Crystal & Symmetry & System & Theory & Remark & Result & observed \\
\hline
Cu2BeSiSe4 & I-42m & substitutional Ni impurity at the Cu site & r2SCAN with HSE06 band edges & further charges may be stable & emission width at 300 K (hole capture at charge -1) 0.22 eV & - \\
Rb2K3PuO6 & C2/m & - & r2SCAN+U & - & other spins edge below the valence band top 0.06 eV; other spins edge above the conduction band bottom 0.25 eV & - \\
amorphous aluminum-magnesium-oxygen (28.6 at.% Al, 14.3 at.% Mg and 57.1 at.% O) & - & holes trapped by the film itself, mean over sites & HSE06 & this method missed its lab check; a learned potential made the glass; only 2 of 6 sites gave a value & vertical level above valence band (charge +2 to +1) 5.33 eV; vertical level below conduction band (charge +2 to +1) 0.02 eV & - \\
tantalum ruthenium arsenide TaRuAs & F-43m & - & vdW-DF-cx & - & calculated smallest direct gap 1.181 eV & - \\
cobalt arsenide Co2As & P-62m & - & r²SCAN & - & reflectance (450 nm) 52 %; reflectance (550 nm) 54 %; reflectance (633 nm) 54 %; reflectance (650 nm) 54 % & - \\
bismuth tin selenide BiSn3Se6 & P21/m & - & r2SCAN+rVV10 & - & field gradient Vzz (Bi) -11.1 ×10²¹ V/m²; field gradient's asymmetry (Bi) 0.40; quadrupole coupling size (Bi) 113 MHz; highest NQR line (Bi) 18.6 MHz & - \\
strontium calcium telluride SrCa4Te5 & I4/mmm & - & r2SCAN+rVV10 shifted to the HSE06 gap & - & refractive index at long wavelengths 2.41; electronic permittivity 5.82; refractive index at 589 nm 2.59; birefringence at long wavelengths 0.001; birefringence at 589 nm 0.002; onset of direct absorption at 1 per μm 3.31 eV & - \\
B5PAs2Sb2 & I-4m2 & - & SCAN+rVV10 & - & energy of formation 0.10 eV per atom & - \\
LiHSO4 & P21/c & - & r2SCAN+rVV10 & - & energy of formation -1.67 eV per atom & formation enthalpy = -1143 kJ/mol, or -1.692 eV/atom \\
K2UO2Br4 & C2/m & - & r2SCAN+rVV10 shifted to the HSE06 gap & - & refractive index at 589 nm (at 42° from c) 1.77; refractive index at 589 nm (at 39° from a) 1.85; refractive index at 589 nm (along b) 1.90 & - \\
Cs2Ga2As2O7 & Imm2 & - & HSE06 & - & calculated least direct gap 4.99 eV; calculated band gap with spin-orbit coupling 4.91 eV & - \\
potassium rhenium hydride K2ReH9 & P-62m & - & HSE06 & - & electronic permittivity 2.67; refractive index 1.63; birefringence 0.003; reflectance below the gap 0.058; electronic polarisability 12.3 Å³ per formula unit & - \\
SrMgSi & Pnma & interstitial Si, in the growth that favours it most & r2SCAN with HSE06 band edges & further charges may be stable & formation energy with Fermi level at valence band top (charge +2) 2.25 eV; formation energy with Fermi level at valence band top (charge +1) 2.49 eV; formation energy with Fermi level at valence band top (charge 0) 2.46 eV & - \\
InGaTe2 & P3m1 & sheet, 1 layer & HSEsol & - & calculated band gap 1.99 eV & - \\
ErRh4B4 & Ccce & - & r²SCAN & - & density 9.98 g/cm³; energy above competing phases 15 meV/atom; states at Fermi level 0.41 per eV per atom & - \\
Sc4As2TeSe & P2/m & - & r²SCAN & - & bulk modulus 82 GPa & - \\